First-principles data

Crystal & Space group & Method & Result \\
\hline
BaH$_{2}$Si & Pnma & DFT-HSE06 & calculated least direct gap 0.47 eV \\
Br$_{4}$ClCsLa$_{2}$ & C2/m & HSE06+D3 & calculated least direct gap 0.76 eV; density 5.13 g/cm³; energy above competing phases 64 meV/atom \\